Nb2Mn5AlB2 (niobium manganese aluminum boride) in P4/mbm
functional: r²SCAN
unit cell volume: 236.0 Å³
number of formula units Z: 2

B3 Ga1 N2 P2 in Imm2
functional: GFN1-xTB (tight binding)
unit cell volume: 215.3 Å³
number of formula units Z: 2